Computed values

1. LaRuSn (C2/m): GGA-PBEsol cell volume V 278.8 Å³, number of atoms in the cell 12, volume per atom 23.23 Å³
2. AlGa3Mg2Pt4 (#25): PET-OMAD-S (machine-learned potential) cell volume V 165.6 Å³, number of formula units Z 1
3. La2Pd2GeAs (P-6m2): r²SCAN+D3(BJ)-ATM+SOC cell volume V (6 atoms) 135.3 Å³
4. TiZrVC2 (R3m): PET-OMat-S (machine-learned potential) cell volume V (hexagonal axes, 15 atoms) 189.1 Å³, volume per atom 12.61 Å³
5. zinc-blende BeS: PET-MAD-S 1.6 (machine-learned potential) cell volume V 115.4 Å³, number of atoms in the cell 8
6. MnSi (Pm-3m): optB88-vdW cell volume V 22.31 Å³, number of formula units Z 1
7. AlAs2Ga2P (#119): GFN1-xTB (tight binding) cell volume V (12 atoms) 272.1 Å³
8. Ti4O5 (I4/m): r²SCAN+U cell volume V (18 atoms) 190.1 Å³
9. ILaMn3O24Se7 (#1): HSE cell volume V (Z = 1) 590.0 Å³, volume per atom 16.39 Å³
10. AgCuO4Tl (#15): r²SCAN cell volume V (28 atoms) 330.4 Å³, volume per atom 11.80 Å³
11. BaCrO4 (#141): GGA-PBEsol cell volume V (Z = 4) 415.6 Å³
12. In3GaAsSb3 (Pmm2): PET-MAD-S 1.6 (machine-learned potential) cell volume V (8 atoms) 253.6 Å³
13. Ga2In5P3Sb4 (#160): r²SCAN cell volume V (hexagonal axes) 1237 Å³, number of formula units Z 3
14. PtRu2 (#194): GGA-PBEsol cell volume V (Z = 2) 83.58 Å³
15. GeO3Zn (#155): r²SCAN+rVV10 cell volume V (hexagonal axes, 30 atoms) 291.1 Å³
16. Ba2CdS3 (#62): r²SCAN cell volume V 682.1 Å³, number of atoms in the cell 24
17. inverse Heusler Fe2GaNi: MS-PBEl cell volume V (Z = 4) 185.9 Å³
18. Pb3Se4Sn2Te (#160): PET-MAD-S 1.6 (machine-learned potential) cell volume V (hexagonal axes, 30 atoms) 895.0 Å³
19. thenardite-type Cd2O4Si: r²SCAN+rVV10 cell volume V 692.2 Å³, number of atoms in the cell 56, volume per atom 12.36 Å³
20. C2CoCr4Ir3 (#8): SevenNet-l3i5 (machine-learned potential) cell volume V (20 atoms) 225.2 Å³
21. As4BGa3 (#160): PET-OMAD-S (machine-learned potential) cell volume V (hexagonal axes, 24 atoms) 488.2 Å³, volume per atom 20.34 Å³
22. PdTa (#129): r²SCAN cell volume V 65.52 Å³, number of atoms in the cell 4, volume per atom 16.38 Å³
23. MgNi2P2 (#69): DFT-LDA cell volume V (Z = 4) 255.2 Å³
24. Ga6InSb7 (#160): MACE-MPA-0 (machine-learned potential) cell volume V (hexagonal axes) 1290 Å³, number of atoms in the cell 42, volume per atom 30.70 Å³